{"compound": "RuFeP8", "space_group": "P-1", "method": "r²SCAN", "unit cell volume (Z = 1) [Å³]": 154.5}
{"compound": "Cs2NaIrI6", "space_group": "Fm-3m", "method": "r2SCAN+rVV10", "unit cell volume (40 atoms) [Å³]": 1549}
{"compound": "Th2Cu", "space_group": "I4/mcm", "method": "r2SCAN+rVV10", "unit cell volume (12 atoms) [Å³]": 300.2}
{"compound": "H2HfWO6", "space_group": "R-3", "method": "PBEsol", "volume of the conventional unit cell (hexagonal axes) [Å³]": 269.3, "number of formula units Z": 3, "volume per atom [Å³]": 8.978}
{"compound": "Ga2TlKTe3", "space_group": "P2/m", "method": "r2SCAN+rVV10", "unit-cell volume [Å³]": 934.4, "number of atoms in the cell": 28}
{"compound": "HfZr2N", "space_group": "P6_3/mmc", "method": "MS-PBEl", "volume of the unit cell [Å³]": 142.4, "number of formula units Z": 2, "volume per atom [Å³]": 17.80}
{"compound": "C10H11AuIN3", "space_group": "P-1", "method": "r2SCAN+rVV10", "unit-cell volume (52 atoms) [Å³]": 569.9, "volume per atom [Å³]": 10.96}
{"compound": "4H-SiC", "space_group": "P63mc", "method": "LDA", "unit cell volume (Z = 4) [Å³]": 81.72}
{"compound": "Cs2Li4ReO6", "space_group": "P-3m1", "method": "HSE06", "unit cell volume [Å³]": 171.5, "number of formula units Z": 1}
{"compound": "TlAuI2", "space_group": "C2/m", "method": "AM05", "remark": "doubtful: it relaxed to a cell whose proportions differ from the given one's by over 8%", "cell volume (8 atoms) [Å³]": 339.1}
{"compound": "SnPSe3", "space_group": "P2_1/c", "method": "PET-OMAD-S (machine-learned potential)", "unit cell volume (20 atoms) [Å³]": 488.8}
{"compound": "GaNb2", "space_group": "P-62m", "method": "r2SCAN+SOC", "unit-cell volume (9 atoms) [Å³]": 155.5, "volume per atom [Å³]": 17.28}
{"compound": "CdK2SiSe4", "space_group": "I-4", "method": "PBE", "volume of the conventional unit cell (Z = 2) [Å³]": 498.8}
{"compound": "AuKCs3I2Cl", "space_group": "Pm", "method": "r2SCAN+D4", "conventional cell volume (Z = 1) [Å³]": 383.1}
{"compound": "B4N3Sb", "space_group": "Cm", "method": "PBE", "volume of the unit cell (Z = 2) [Å³]": 178.3, "volume per atom [Å³]": 11.14}
{"compound": "LaScTa2O8", "space_group": "Cm", "method": "PBEsol", "unit-cell volume (Z = 2) [Å³]": 318.8}
{"compound": "VMo3TeSSe6", "space_group": "Pm", "method": "r2SCAN+D3(BJ)", "volume of the conventional unit cell (12 atoms) [Å³]": 248.2}
{"compound": "Pt3ReSc2Si4", "space_group": "P-4m2", "method": "MACE-MPA-0 (machine-learned potential)", "volume of the unit cell [Å³]": 164.7, "number of formula units Z": 1}
{"compound": "TiPb2O6", "space_group": "P-31m", "method": "r²SCAN", "unit cell volume (9 atoms) [Å³]": 111.1, "volume per atom [Å³]": 12.34}
{"compound": "Zn2CuCdSe4", "space_group": "I-42m", "method": "PBEsol", "volume of the conventional unit cell [Å³]": 367.5, "number of atoms in the cell": 16, "volume per atom [Å³]": 22.97}
{"compound": "Ag2B2SSe3", "space_group": "C2", "method": "PBEsol", "unit-cell volume [Å³]": 283.7, "number of formula units Z": 2, "volume per atom [Å³]": 17.73}
{"compound": "In2RuFeSc2", "space_group": "Amm2", "method": "LDA", "unit cell volume (Z = 2) [Å³]": 201.5}
{"compound": "Cd4SeSPo2", "space_group": "I-4", "method": "PET-MAD-S 1.6+D3(BJ) (machine-learned potential)", "unit cell volume (16 atoms) [Å³]": 504.8}
{"compound": "antiperovskite InSc3B", "space_group": "Pm-3m", "method": "r²SCAN", "volume of the unit cell (Z = 1) [Å³]": 102.6}